O6Pb2SSe in Pm; SevenNet-l3i5 (machine-learned potential); unit cell volume: 162.4 Å³; number of formula units Z: 1; volume per atom: 16.24 Å³
CuP4Se3I in Cmce; r2SCAN+rVV10; unit cell volume (72 atoms): 1854 Å³
Ti$_{2}$HfSc$_{3}$P$_{6}$ in #12; HSE06 hybrid DFT; unit cell volume (24 atoms): 412.8 Å³
As2AuNd in I-4m2; r2SCAN+rVV10; unit cell volume: 185.3 Å³; number of atoms in the cell: 8
Ag$_{3}$InO$_{2}$ in #64; DFT-LDA; unit cell volume: 423.9 Å³; number of formula units Z: 4
NiPt2Se6 in R-3; r2SCAN+rVV10; unit cell volume (hexagonal axes): 537.4 Å³; number of formula units Z: 3
TiO$_{2}$ in #154; DFT (PBEsol); unit cell volume: 176.9 Å³; number of atoms in the cell: 9
C15 Pt$_{2}$Er; r2SCAN+D3; unit cell volume: 432.7 Å³; number of atoms in the cell: 24
La2CoMnO6 in C2/m; r2SCAN meta-GGA; unit cell volume (20 atoms): 233.4 Å³
TaTe$_{2}$ in #194; rev-vdW-DF2; unit cell volume: 321.0 Å³; number of formula units Z: 4
ordered Si$_{0.5}$Sn$_{0.5}$ in #194; MACE-MPA-0 (machine-learned potential); unit cell volume (4 atoms): 92.51 Å³
AlBNSb in #156; DFT (PBEsol); unit cell volume: 57.58 Å³; number of formula units Z: 1; volume per atom: 14.40 Å³
Mg$_{6}$Ca$_{3}$Sb$_{2}$NAs$_{3}$ in #157; PET-MAD-S 1.6 (machine-learned potential); unit cell volume (15 atoms): 361.6 Å³
Co2HfGa in P4/mmm; r2SCAN meta-GGA; unit cell volume (4 atoms): 54.40 Å³
Ca2CdSn in Fm-3m; r2SCAN meta-GGA; unit cell volume: 446.3 Å³; number of atoms in the cell: 16
monoclinic Nb6C5 in C2/m; SevenNet-l3i5 (machine-learned potential); unit cell volume (22 atoms): 273.4 Å³